MnFe2ZnN in P4/mmm was studied in SCAN (remark: another spin order may be lower), where its net magnetic moment equals 8.10 μB per formula unit.

Ti2V4O9 in P-3c1 was studied in r2SCAN+U, where its net magnetic moment equals 0.00 μB per formula unit.